DFT results

According to r2SCAN+rVV10, BaRh in Cmcm, no. 63 has a plasma frequency ω_p along a of 2.33 eV, a Drude plasma frequency for E ∥ b of 1.97 eV, a ħω_p,c of 4.44 eV and a maximum directional plasma frequency ω_p,max of 4.44 eV.